Computed values

Within DFT-r2SCAN, Pd4EuPr (F-43m, No. 216) is found to have a volume of the unit cell of 470.4 Å³ and a number of formula units Z of 4.

Fe17Pt2 (I4/mmm) was studied in DFT-r2SCAN, where its volume of the unit cell equals 463.6 Å³, its number of atoms in the cell equals 38 and its volume per atom equals 12.20 Å³.

Within DFT-HSE06, Ni2RuV (P4/mmm, No. 123) is found to have a volume of the unit cell (Z = 1) of 46.37 Å³.

Within SevenNet-l3i5 (machine-learned potential), Ga2PbO4 (Cc, No. 9) is found to have a volume of the unit cell (Z = 4) of 442.3 Å³ and a volume per atom of 15.80 Å³.

NiZr2SiP (P6_3/mmc, No. 194) was studied in DFT-r2SCAN, where its volume of the unit cell (10 atoms) equals 166.1 Å³.

Within rSCAN, Ga5CoZr (P4/mmm, No. 123) is found to have a volume of the unit cell (7 atoms) of 110.6 Å³.

ZnAgTi2 (P4/mmm, No. 123) was studied in DFT-r2SCAN, where its volume of the unit cell (Z = 1) equals 64.88 Å³ and its volume per atom equals 16.22 Å³.

Within PBE+D3(BJ), MoSeTe (P6_3mc, No. 186) is found to have a volume of the unit cell of 130.8 Å³ and a number of atoms in the cell of 6.

Within DFT-r2SCAN, Bi (P63/mmc) is found to have a volume of the unit cell of 180.0 Å³ and a number of atoms in the cell of 4.

Within rVV10, C14H26PdO6 (P-1) is found to have a volume of the unit cell of 403.4 Å³ and a number of formula units Z of 1.

Ag3Y2GeTe6 (C2/m, No. 12) was studied in r2SCAN+rVV10, where its volume of the unit cell (24 atoms) equals 665.5 Å³.

Within MACE-MPA-0 (machine-learned potential), NaBeZn3P3 (Cm) is found to have a volume of the unit cell of 293.8 Å³, a number of formula units Z of 2 and a volume per atom of 18.36 Å³.

TaRbCl6 (F-43m, No. 216) was studied in r2SCAN+rVV10, where its volume of the unit cell (Z = 4) equals 964.8 Å³.

Ga2NbZrSb2 (P4mm, No. 99) was studied in r2SCAN+SOC, where its volume of the unit cell equals 122.9 Å³ and its number of formula units Z equals 1.

Al4PBiSb2 (P-4m2, No. 115) was studied in DFT-r2SCAN, where its volume of the unit cell equals 220.6 Å³ and its number of atoms in the cell equals 8.

Within rev-vdW-DF2, SnMgS2 (P-6m2, No. 187) is found to have a volume of the unit cell (Z = 2) of 234.1 Å³ and a volume per atom of 29.27 Å³.